{"formula": "orthorhombic K2PtS2(011) covered by trigonal MgCl2(0001)", "xc": "r2SCAN+rVV10", "work of separation [J/m²]": 0.210, "shortest distance across [Å]": 3.21, "interface dipole [eV]": -0.0908}
{"formula": "PtO2", "sg": "P63mc, no. 186", "case": "oxygen vacancy defect (Vac_O), site 2a: 0 0 0.11", "xc": "r2SCAN+rVV10 with HSE06 band edges", "zero phonon line (hole capture at charge -1) [eV]": 2.29, "relaxation energy (hole capture at charge -1) [eV]": 0.25, "mean phonon energy (hole capture at charge -1) [meV]": 46, "lower bound on the Huang Rhys factor (hole capture at charge -1)": 5.4, "classical barrier to nonradiative capture (hole capture at charge -1) [eV]": 4.24, "emission peak if radiative (hole capture at charge -1) [eV]": 2.05}
{"formula": "Sr5SnTe6", "sg": "C2/m", "xc": "r2SCAN+rVV10", "calculated least direct gap with spin-orbit coupling [eV]": 2.33}
{"formula": "Y2MgSiO6", "sg": "Cmc21", "xc": "r2SCAN+U", "density [g/cm³]": 4.24}
{"formula": "Mg2InN", "sg": "P63/mmc, no. 194", "xc": "r²SCAN", "interband ε2 (0.5 eV)": 121, "interband ε2 (0.75 eV)": 25, "interband ε2 (1 eV)": 22, "interband ε2 (1.25 eV)": 16, "interband ε2 (1.5 eV)": 7.7, "interband ε2 (2 eV)": 3.3}
{"formula": "Cu9Ta10F60", "sg": "P-1, no. 2", "xc": "r2SCAN+U", "remark": "the magnetic order is undecided", "largest atomic moment [μB]": 0.21, "magnetisation [T]": 0.01, "size of the spin polarisation at Fermi level [%]": 99, "lead of parallel spins over the best other order [meV per magnetic atom]": 1}
{"formula": "NdBi", "sg": "Fm-3m", "xc": "HSE", "remark": "4f levels left out", "calculated band gap [eV]": 0.00}
{"formula": "ZrPtS3Se", "sg": "Pm, no. 6", "xc": "SCAN+rVV10", "volume [Å³/atom]": 21.5}
{"formula": "HfZrPtS6", "sg": "P3m1", "case": "neutral S vacancy (site 1 of 6), 36-atom cell", "xc": "HSE06+D3(BJ)", "remark": "doubtful: a hybrid seldom loses a moment, so this one has probably kept a false state from its start", "calculated widest gap near the Fermi level [eV]": 1.076, "calculated gap between filled and empty levels [eV]": 0.062, "net spin moment of the cell [μB]": 0.000, "largest spin moment on one atom [μB]": 0.023}
{"formula": "InGa3As3N", "sg": "Pm", "xc": "N12", "remark": "without LO-TO splitting", "highest zone-center phonon [cm-1]": 558}
{"formula": "MgHfAuZn", "sg": "F-43m, no. 216", "xc": "LDA", "lowest optical phonon at the zone centre (negative if imaginary) [cm⁻¹]": 113.5}
{"formula": "Zn5HgSe3Te3", "sg": "P3m1", "xc": "HLE16", "onset of strong absorption (10 per μm) [eV]": 2.971, "reflectance at 589 nm [%]": 21.53, "refractive index at 589 nm": 2.712, "extinction coefficient at 589 nm": 0.209, "refractive index at 193 nm": 2.305, "extinction coefficient at 193 nm": 1.494}